formula	space group	theory	cell volume (16 atoms) [Å³]
MgLa4Ag2Zn	C2/m, No. 12	r²SCAN	453.4